Calculated properties

Ag3AuTe2 in #2 / r²SCAN+rVV10 / conventional cell volume 278.9 Å³ / number of formula units Z 2
CaCl4Na2 in #55 / DFT-r2SCAN / conventional cell volume 344.8 Å³ / number of formula units Z 2 / volume per atom 24.63 Å³
In2SeTe in #99 / optB88-vdW / conventional cell volume 118.5 Å³ / number of formula units Z 1 / volume per atom 29.63 Å³
AlCo3Mo2 in #65 / DFT-r2SCAN / conventional cell volume (Z = 2) 147.6 Å³
Al5As2P3 in #160 / DFT-PBEsol / conventional cell volume (hexagonal axes) 642.6 Å³ / number of formula units Z 3
Ba2BiHfO6 in #148 / DFT-PBEsol / conventional cell volume (hexagonal axes, Z = 3) 460.4 Å³
C2MnRh5Sc2 in #127 / DFT-PBE / conventional cell volume 264.6 Å³ / number of atoms in the cell 20
InNi2Sn in #194 / BEEF-vdW / conventional cell volume (Z = 2) 134.6 Å³
Sr2Bi3FeO12 in C2/m / DFT-r2SCAN / conventional cell volume (72 atoms) 1086 Å³
H8NbTi3 in #221 / DFT-PBEsol / conventional cell volume 85.93 Å³ / number of formula units Z 1
Ag2F3O in #2 / r²SCAN+rVV10 / conventional cell volume (12 atoms) 164.9 Å³
AgAuSb2Sr2 in #187 / DFT-PBE / conventional cell volume 173.8 Å³ / number of formula units Z 1